First-principles data

We ran a search for surface states (r²SCAN) on willemite-type Zn₂GeO₄ (remark: may differ on a face or cut of like energy) and found that its computed intrusion of empty surface bands into the bulk gap is 0.00 eV, its computed extension of filled surface states into the gap from the valence band edge is 0.77 eV and its computed total in-gap energy width of surface states is 0.77 eV.